Simulation summary

BrCl$_2$I$_3$Sc$_2$ (space group P1, #1) by HSE06+D3(BJ) => unit cell volume 258.7 Å³, number of formula units Z 1, volume per atom 32.34 Å³
Al$_6$Cr (space group Cmcm, #63) by DFT-r2SCAN => cell volume 439.9 Å³, number of formula units Z 4, volume per atom 15.71 Å³
Al$_5$Ga$_3$N$_8$ (space group Pm, #6) by SevenNet-0 (machine-learned potential) => volume of the conventional unit cell 176.3 Å³, number of formula units Z 1
HfNi$_2$Si$_4$Zr (space group Pm, #6) by DFT (LDA) => unit cell volume 108.8 Å³, number of formula units Z 1
CGeHfSn (space group R3m, #160) by DFT-PBEsol => unit cell volume (hexagonal axes) 469.9 Å³, number of atoms in the cell 24
Ag$_2$P$_2$S$_7$ (space group C2/m, #12) by DFT-PBEsol => volume of the unit cell (22 atoms) 480.2 Å³
magnesium hexafluorozirconate (space group Imm2, #44) by DFT-r2SCAN => cell volume V 833.3 Å³, number of atoms in the cell 48
O$_5$TaV (space group P2/m, #10) by DFT-PBEsol => cell volume 219.1 Å³, number of atoms in the cell 14, volume per atom 15.65 Å³
B$_3$HSc$_2$ (space group Cmcm, #63) by DFT-r2SCAN => unit cell volume (24 atoms) 235.9 Å³
Ag$_3$NiPt$_2$ (space group C2/m, #12) by MACE-MPA-0 (machine-learned potential) => cell volume V 189.5 Å³, number of formula units Z 2
S$_5$TeZr$_3$ (space group P31m, #157) by r²SCAN+rVV10 => unit-cell volume 223.7 Å³, number of atoms in the cell 9, volume per atom 24.85 Å³
Br$_5$LaPb (space group P2$_1$/m, #11) by r²SCAN+rVV10 => volume of the conventional unit cell 469.0 Å³, number of atoms in the cell 14, volume per atom 33.50 Å³
Re2Si (space group P-62m) by DFT-r2SCAN => unit cell volume 127.0 Å³, number of atoms in the cell 9, volume per atom 14.11 Å³
barium metaniobate (space group P4, #75) by DFT-r2SCAN => volume of the unit cell 636.3 Å³, number of atoms in the cell 45
As$_2$GaIn (space group P3m1, #156) by GFN1-xTB (tight binding) => unit-cell volume 303.9 Å³, number of formula units Z 3
delafossite silver indium oxide by DFT-PBE => unit cell volume (hexagonal axes) 184.0 Å³, number of formula units Z 3